First-principles data

tetragonal Sb3O2S3 (space group #139)
functional: r²SCAN+rVV10
formation energy: -0.68 eV/atom

Ca3Pd5In6 (space group Pmmn)
functional: DFT-r2SCAN
states at the Fermi level per eV per atom of its element (Ca 3d): 0.40
states at the Fermi level per eV per atom of its element (Pd 4d): 0.23
states at the Fermi level per eV per atom of its element (In 5s): 0.064
states at the Fermi level per eV per atom of its element (In 5p): 0.59

polar orthorhombic ZrO2, interstitial cobalt atom
functional: r²SCAN with HSE06 band edges
remark: further charges may be stable
transition level above valence band (+1/0): 3.81 eV
transition level below conduction band (+1/0): 1.68 eV
transition level above valence band (0/-1): 4.67 eV
transition level below conduction band (0/-1): 0.83 eV

AgInGeTe4 (space group I-4), at 300 K
functional: r²SCAN+rVV10
cubic forces at classical thermal displacements percent of harmonic: 20
four phonon percent of heat carrying phonons scattering: 12
tunnelling percent of conductivity: 2

monoclinic Bi3Fe2GaO9 (space group #9)
functional: r²SCAN+U
formation energy: -1.60 eV/atom

ZnInSbTe (space group Cc)
functional: DFT-HSE06
calculated band gap: 1.08 eV

tetragonal Pd5Ag2Sb (space group #139)
functional: DFT-PBEsol
volume: 15.7 Å³/atom

A-site-ordered perovskite LaCu3Ru4O12
functional: DFT-r2SCAN
rms displacement along one axis at 0 K (La): 0.033 Å
rms displacement along one axis at 0 K (Cu): 0.037 Å
rms displacement along one axis at 0 K (Ru): 0.029 Å
rms displacement along one axis at 0 K (O): 0.055 Å

tetragonal TiNiZn4Cd2 (space group #123)
functional: DFT-PBEsol
density: 8.151 g/cm³
mean distance to the nearest neighbour: 2.664 Å
lattice constant a: 5.878 Å
lattice constant c: 3.496 Å
mean distance from the Ti site to its 12 nearest neighbours: 2.863 Å

monoclinic YMo2SbO9 (space group #15), vacancy on the oxygen sublattice, Wyckoff position 8f (0.08, 0.01, 0.9)
functional: r²SCAN with HSE06 band edges
transition level above valence band (+2/+1): 2.31 eV
transition level below conduction band (+2/+1): 1.92 eV
transition level above valence band (+1/0): 3.53 eV
transition level below conduction band (+1/0): 0.70 eV
transition level above valence band (0/-1): 3.70 eV
transition level below conduction band (0/-1): 0.53 eV

tetragonal YTi2Ru3 (space group #123)
functional: PBEsol+SOC
calculated band gap: 0.00 eV

hexagonal Ga2O3 (space group #194)
functional: DFT-HSE06
remark: doubtful: it includes the strain energy of another functional's geometry
energy relative to the C2/m structure: 86.60 meV/atom

trigonal NaLiTiF6 (space group #149)
functional: DFT-PBEsol
volume: 11.6 Å³/atom

BiSiTe3 (space group R-3)
functional: r²SCAN with spin–orbit coupling
remark: The undoped crystal's own electrons and holes change the coefficient by 10 μV/K or more up to 10¹⁹ per cm³ at 600 K and up to 10¹⁹ at 900 K, and the second set's often at heavier doping and lower temperature too. Those values, of which some even have their sign reversed, hang on the gap, and on giving electrons and holes the same relaxation time. r2SCAN usually makes a gap too narrow. HSE06 gives these bands a gap of 0.39 eV
undoped Seebeck coefficient (a, 300 K): -368 μV/K
undoped Seebeck coefficient (a, 600 K): -210 μV/K
undoped Seebeck coefficient (a, 900 K): -124 μV/K
undoped Seebeck coefficient (c, 300 K): 345 μV/K
undoped Seebeck coefficient (c, 600 K): 324 μV/K
undoped Seebeck coefficient (c, 900 K): 281 μV/K

P63/mmc Ru(0001) on P63/mmc MoTe2(0001)
functional: r²SCAN+rVV10 with HSE06 band edges
remark: this method failed a lab check: a barrier's change between two metals on one substrate
electron barrier: 0.466 eV
hole barrier: 0.743 eV

tetragonal Ba2YTaO6 (space group #87)
functional: r²SCAN0
remark: without LO-TO splitting
highest zone-center phonon frequency: 846 cm-1

telluronevskite (Bi3TeSe2)
functional: r²SCAN+rVV10
energy of the cheapest swap of two unlike atoms: 1.43 eV

rock-salt LaP (space group Fm-3m), Ca on La's site
functional: DFT-HSE06
transition level above valence band (0/-1): 0.00 eV
transition level below conduction band (0/-1): 0.13 eV

orthorhombic LiCa7Ge3H3 (space group #62), boron atom occupying a germanium lattice site, 4c site (0.39, 0.25, 0.42)
functional: r²SCAN with HSE06 band edges
emission width at 300 K (hole capture at charge -1): 0.25 eV

Nd3FeSn (space group Pm-3m)
functional: PET-OMat-S (machine-learned potential)
longitudinal speed of sound in a polycrystal: 3.187 km/s
transverse speed of sound in a polycrystal: 1.716 km/s
elastic Debye temperature: 187.2 K

hexagonal ordered Cs2.5Na0.5Bi (space group #194)
functional: r²SCAN+rVV10
calculated least direct gap: 0.48 eV
calculated band gap with spin-orbit coupling: 0.00 eV

Mg4Rh5Ga (space group P4/mmm)
functional: DFT-r2SCAN
elastic constant (C11): 230 GPa
elastic constant (C12): 101 GPa
elastic constant (C13): 99.5 GPa
elastic constant (C33): 211 GPa
elastic constant (C44): 84.0 GPa
elastic constant (C66): 83.6 GPa

CrSnO4 (space group P21/c)
functional: r²SCAN+U
hole mass (at 16° from c): 2.1 m_e
hole mass (along b): 2.2 m_e
hole mass (at 16° from the normal to the bc plane): 7.0 m_e

MgMnTi2O6 (space group R3)
functional: r²SCAN+U
rms displacement at 298 K (O, c): 0.076 Å
rms displacement at 298 K (O, perpendicular to c): 0.071 Å

LaYbS3 (space group Pnma)
functional: DFT-r2SCAN
energy above hull: 67 meV/atom
cohesive energy: 5.24 eV/atom
density: 5.51 g/cm³
formation energy with spin-orbit coupling: -2.300 eV/atom
measured: LaYbS3 (α, YScS3 type, Pna21): density 5.57 g/cm³ (single crystal, X-ray)

Rb2KCrI6 (space group P-3m1)
functional: SevenNet-l3i5 (machine-learned potential)
elastic constant C44: 1.18 GPa
Poisson's ratio (Hill average): 0.292

trigonal BaCoTeO6 (space group #149)
functional: r²SCAN+U
calculated least direct gap: 1.91 eV

Hf0.3333O0.6667 glass, silicon atom occupying an oxygen site
functional: DFT-HSE06
remark: this method missed its lab check; a learned potential made the glass
standard deviation over sites of the vertical level above valence band (charge +1 to +2): 0.32 eV
standard deviation over sites of the vertical level above valence band (charge +1 to 0): 0.26 eV
standard deviation over sites of the vertical level above valence band (charge 0 to +1): 0.24 eV
standard deviation over sites of the vertical level above valence band (charge 0 to -1): 0.19 eV
standard deviation over sites of the vertical level above valence band (charge -1 to 0): 0.63 eV
standard deviation over sites of the vertical level above valence band (charge -1 to -2): 0.49 eV

(010)-oriented monoclinic BaRh2Si9 surface (space group #15), terminated by half a plane of Si over Ba
functional: DFT-r2SCAN
surface energy: 1.20 J/m2

rhombohedral PuHICl (space group #160)
functional: r²SCAN+rVV10
calculated band gap: 0.60 eV

monoclinic MoC3OS2Cl7 (space group #7)
functional: r²SCAN+U+rVV10
net magnetic moment: 0.07 μB/atom

triclinic Ba11Nb6S28 (space group #1)
functional: r²SCAN+rVV10
volume: 25.5 Å³/atom